Computed values

Compound & Space group & Method & Enthalpy of formation [eV atom⁻¹] \\
\hline
CaMgPd & Pnma, orthorhombic & DFT (r2SCAN) & -0.60 \\